Within rVV10, C$_{6}$H$_{14}$CuN$_{4}$O$_{12}$ in P$\bar{1}$ is found to have a unit cell volume of 331.5 Å³ and a number of atoms in the cell of 37.
NaYSSe in R3m was studied in LAK, where its cell volume (hexagonal axes) equals 293.7 Å³, its number of atoms in the cell equals 12 and its volume per atom equals 24.47 Å³.
CaNb$_{2}$O$_{4}$ in Pbcm was studied in r2SCANh, where its unit-cell volume (Z = 4) equals 349.2 Å³.
Within r2SCAN, BeTe in F$\bar{4}$3m is found to have a unit cell volume of 181.0 Å³, a number of atoms in the cell of 8 and a volume per atom of 22.63 Å³.
diamond-cubic Ge in Fd$\bar{3}$m was studied in r2SCAN-L, where its cell volume V (8 atoms) equals 186.5 Å³ and its volume per atom equals 23.32 Å³.
Within PBEsol, ScGaO$_{3}$ in R32 is found to have a unit cell volume (hexagonal axes) of 319.3 Å³, a number of formula units Z of 6 and a volume per atom of 10.64 Å³.
TiNbAu$_{4}$ in P4/mmm was studied in r2SCAN, where its conventional cell volume (Z = 1) equals 104.0 Å³.
Sc$_{2}$Zr$_{3}$S$_{7}$ in P$\bar{1}$ was studied in r2SCAN, where its conventional cell volume (12 atoms) equals 241.0 Å³ and its volume per atom equals 20.08 Å³.